Compound & Space group & Theory & Result \\
\hline
ZnSc2Se4 & Fd-3m & HSE06+D3 & cell volume (Z = 8) 1280 Å³ \\
C6H10Cl4N4Sn & P-1 & HSE06+D3 & cell volume (Z = 1) 351.5 Å³ \\
CdZn3S4 & P-43m & rev-vdW-DF2 & cell volume 171.3 Å³; number of formula units Z 1 \\
CoFBr & P21/m & r2SCAN+rVV10 & cell volume (Z = 2) 111.0 Å³ \\
HfIr & P2_1/m & DFT (r2SCAN) & cell volume 70.52 Å³; number of formula units Z 2 \\
Pt3Ir2CuAl6 & Cmmm & DFT-PBEsol & cell volume (24 atoms) 330.0 Å³ \\
cesium hexafluoroosmate(V) & R-3m & DFT (r2SCAN) & cell volume (hexagonal axes, 24 atoms) 441.3 Å³ \\
ZrGeSb & P4/nmm & DFT-PBE & cell volume (6 atoms) 128.4 Å³ \\
pseudo-hollandite TlCr5Se8 & - & DFT (r2SCAN) & cell volume 608.7 Å³; number of atoms in the cell 28 \\
Ag10Si4O13 & P-1 & r2SCAN+D4 & cell volume (Z = 2) 722.5 Å³ \\
PbMgSnTe3 & P3m1 & PET-OMat-S (machine-learned potential) & cell volume 190.3 Å³; number of formula units Z 1 \\
hcp niobium metal & P6_3/mmc & RPBE & cell volume 38.14 Å³; number of atoms in the cell 2; volume per atom 19.07 Å³ \\
TiRh2 & Pnma & DFT (r2SCAN) & cell volume 170.9 Å³; number of atoms in the cell 12; volume per atom 14.24 Å³ \\
AgCu4F7 & Imm2 & DFT (r2SCAN) & cell volume (24 atoms) 299.5 Å³ \\
Ti2Ni4Pd5Zn & P4/mmm & DFT (r2SCAN) & cell volume (12 atoms) 158.4 Å³; volume per atom 13.20 Å³ \\
Ra6IrPt & R3 & DFT (r2SCAN) & cell volume (hexagonal axes) 1326 Å³; number of atoms in the cell 24 \\